First-principles data

Crystal  Symmetry  Method  Remark  ΔEf [eV/atom]
Hf2Zr3Rh2  C2/m  r²SCAN  -  -0.47
BaTi4Se8  R-3m  r2SCAN+rVV10  -  -1.49
N2S4O2  P-1  r2SCAN+rVV10  -  -0.11
MgZrAu2  Fm-3m  r²SCAN  -  -0.64
K3AuO2  Ibam  optB88-vdW  doubtful: it includes the strain energy of another functional's geometry  -1.23
NbRuRhZn  F-43m  r²SCAN  -  -0.51
Hf2Nb3N4  P-3m1  SevenNet-0 (machine-learned potential)  -  -1.25
GaAlO3  R3m  GGA-PBEsol  -  -2.51
NaNiVO4  Imma  r²SCAN  -  -2.10
GdIrAl2  Cmcm  r²SCAN  -  -0.89
Mg3Hg3Se4Te2  P3m1  r²SCAN  -  -0.78
ZrWSe3Te  P3m1  DFT-LDA  -  -0.70
TiAuAl2  P4/mmm  BLYP  -  -0.52
YCoC2  Cc  r²SCAN  -  -0.39
CuZnV2O6  P-1  r2SCAN+U  -  -1.98
AgIn2SbTe2  I-4m2  r2SCAN+rVV10  -  -0.28